Calculated properties

BaSrScNbO6 (Cm), +1% biaxial strain in the (001) plane
functional: PET-MAD-S 1.6 (machine-learned potential)
atomic volume: 14 Å^3/atom

MnIrPd<sub>6</sub> (Fm-3m, no. 225)
functional: DFT (r2SCAN)
atomic volume: 15 Å^3/atom

ThZr<sub>4</sub> (I4/m, no. 87)
functional: DFT (r2SCAN)
atomic volume: 25 Å^3/atom

GaB5P6 (P3m1), -3% biaxial strain in the (10-10) plane
functional: DFT-PBEsol
atomic volume: 12 Å^3/atom

Co<sub>3</sub>NiAl<sub>2</sub> (Cm, no. 8)
functional: DFT (r2SCAN)
atomic volume: 12 Å^3/atom

Ti2FeRu4RhB2 (P2/m)
functional: DFT (r2SCAN)
atomic volume: 12 Å^3/atom

La<sub>3</sub>SbO<sub>7</sub> (Cmcm, no. 63)
functional: DFT (r2SCAN)
atomic volume: 15 Å^3/atom

ordered Li<sub>2</sub>Se<sub>0.8</sub>S<sub>0.2</sub> (R-3m, no. 166)
functional: DFT (r2SCAN)
atomic volume: 17 Å^3/atom